Calculated properties

DFT (PBE) gives Ti6IrSb in Pm-3 a net magnetic moment of 0.00 μB per formula unit.
DFT (PBE) predicts that monoclinic Fe9Ir3B4 in Pm has a net moment of 20.37 μB per formula unit.